First-principles data

Task: estimate the r2SCAN+rVV10 result for Sn6PTe3S2 (space group C2/m).
Answer: colour CIELAB (L*) 86, colour CIELAB (a*) 0.00, colour CIELAB (b*) 1 and colour CIELAB (C*) 1

Q: What does DFT-r2SCAN give for Al$_2$Pd$_2$Rh (space group Cmmm, no. 65)?
A: The interband ε2 (0.5 eV) is 20, the interband ε2 (0.75 eV) is 23, the interband ε2 (1 eV) is 30, the interband ε2 (1.25 eV) is 26, the interband ε2 (1.5 eV) is 21 and the interband ε2 (2 eV) is 14.

Q: What does DFT-r2SCAN give for sigma-PtNb$_2$ (remark: metallic, and in good metals electrons carry most of the heat)?
A: The bulk over shear modulus is 2.12, the longitudinal sound speed is 5.45 km/s, the transverse sound speed is 2.93 km/s, the mean sound speed is 3.28 km/s, the Debye temperature is 379 K and the minimum lattice thermal conductivity is 0.95 W/(m K).

Task: estimate the rVV10 result for Zr$_2$Hf$_2$Se$_4$STe$_3$ (space group Pm, no. 6) (remark: doubtful: the cell and its end members may not have kept one structure).
Answer: energy of mixing from Hf2Zr2S5Te3 and Hf2Zr2Se5Te3 in the Pm structure 1.149 meV/atom